According to r2SCAN+rVV10 with HSE06 band edges, Cmc21 SrBi2Ta2O9(100) on Fd-3m MgIn2S4(100) has a valence offset (film less substrate) of -1.48 eV and a conduction offset (film less substrate) of -0.470 eV. At the r2SCAN level, TiNi3Al2 in P-3m1 shows a shear modulus of 78 GPa and a Young's modulus of 205 GPa.